DFT results

compound & symmetry & system & method & result \\
\hline
CuAlCr4Te8 & #216 & neutral point defect V_Al, Al-rich & r2SCAN+rVV10 & formation energy before relaxation 1.74 eV \\
YCu4In & F-43m & neutral Cu vacancy, Cu-rich & DFT (r2SCAN) & formation energy before relaxation 1.30 eV; net magnetic moment change Δμ 0.0 Bohr magnetons \\
AgRuF7 & #14 & neutral point defect V_F, Wyckoff 4e, x = 0.03, y = 0.62, z = 0.73, fluorine-rich growth conditions & r2SCAN+rVV10 & formation energy before relaxation 2.16 eV; net magnetic moment change Δμ 1 Bohr magnetons \\
YFe4Ge2 & #136 & neutral point defect V_Y, Y-rich & DFT (r2SCAN) & formation energy before relaxation 4.24 eV; net magnetic moment change Δμ 1.2 Bohr magnetons \\